Calculated properties

- barium strontium tantalum sulfide (Ba₃SrTa₂S₉) [P3̄m1]: vdW-DF unit cell volume (Z = 1) 421.1 Å³
- MgCd₃Ga₅ intermetallic [Fmm2]: SevenNet-l3i5 (machine-learned potential) (remark: doubtful: it relaxed to a cell whose proportions differ from the given one's by over 8%) unit cell volume 749.8 Å³, number of atoms in the cell 36, volume per atom 20.83 Å³
- As₂Hf₃P₂Zr₃ [Cm]: r²SCAN unit cell volume 396.6 Å³, number of formula units Z 2
- Li4SSe [P4/mmm]: r²SCAN unit cell volume 98.96 Å³, number of atoms in the cell 6
- RuPtAgAl intermetallic [P4/nmm]: PBEsol unit cell volume (Z = 2) 117.0 Å³
- gallium scandium oxide (GaScO₃) [C2/m]: SevenNet-0+D3(BJ) (machine-learned potential) unit cell volume (20 atoms) 238.3 Å³
- Cs₂GeI₆ [Fm3̄m]: PW91 unit cell volume 1584 Å³, number of atoms in the cell 36
- Heusler YCu2In [Fm-3m]: BLYP unit cell volume 306.9 Å³, number of atoms in the cell 16, volume per atom 19.18 Å³
- Ti₂Ir₄CuGa intermetallic [P4/mmm]: r²SCAN unit cell volume (Z = 1) 111.8 Å³, volume per atom 13.97 Å³
- Mo2GaC [R3m]: SevenNet-l3i5 (machine-learned potential) unit cell volume (hexagonal axes, 12 atoms) 161.9 Å³
- sodium silver tin telluride (NaAgSnTe₂) [P4/nmm]: HSEsol unit cell volume (10 atoms) 275.1 Å³, volume per atom 27.51 Å³
- BaAl2Te4 [Cccm]: PET-MAD-S 1.6+D3(BJ) (machine-learned potential) unit cell volume 979.5 Å³, number of atoms in the cell 28
- Sc2Se [C2/m]: r²SCAN unit cell volume 249.1 Å³, number of formula units Z 4
- tantalum niobium oxide (TaNbO₅) [I4mm]: PBEsol unit cell volume 267.3 Å³, number of atoms in the cell 14
- Ni8GeSi7 [Cm]: MACE-MPA-0 (machine-learned potential) unit cell volume (32 atoms) 392.8 Å³
- Mg₂AuGa₃ intermetallic [Cmcm]: r²SCAN unit cell volume (Z = 4) 432.2 Å³
- MnRh₃ intermetallic [Pm3̄m]: r2SCAN+rVV10 unit cell volume (4 atoms) 54.24 Å³, volume per atom 13.56 Å³
- Hf₅Ru₄Al intermetallic [P4/mmm]: r²SCAN unit cell volume (Z = 1) 171.8 Å³
- TaRhCu₂ intermetallic [I4/mmm]: PET-MAD-S 1.6 (machine-learned potential) unit cell volume 109.0 Å³, number of atoms in the cell 8
- TaNbC2 [R-3m]: PET-OMAD-S (machine-learned potential) unit cell volume (hexagonal axes, 12 atoms) 131.9 Å³
- half-Heusler BiHfRh: PET-OMAD-S (machine-learned potential) unit cell volume 254.3 Å³, number of atoms in the cell 12
- Ca₂AuCu intermetallic [Fm3̄m]: SCAN unit cell volume 357.8 Å³, number of formula units Z 4
- alpha-Sm [R-3m]: r2SCAN0 unit cell volume (hexagonal axes) 323.3 Å³, number of atoms in the cell 9
- BaIn₂ intermetallic [Fd3̄m]: MS-PBEl unit cell volume (Z = 8) 751.0 Å³